Calculated properties

Formula & Space group & Case & Method & Remark & Energy of substitution [eV] \\
\hline
C6Cr23 & Fm-3m & cadmium atom occupying a chromium lattice site (4-fold site), 1 in 23 & optB86b-vdW & doubtful: it includes the strain energy of another functional's geometry & 1.92 \\
GaSi2Y2 & P4/mbm & tin atom occupying a gallium lattice site, 1 in 6 & PBEsol & - & 0.09 \\
aluminium diboride (AlB2) & P6/mmm & silicon atom occupying an aluminum lattice site, 1 in 8 & r²SCAN+D3(BJ) & - & 2.25 \\
Ba2GaSn6 & Fm-3m & aluminum atom occupying a gallium lattice site, 1 in 4 & HSE06 & - & 0.24 \\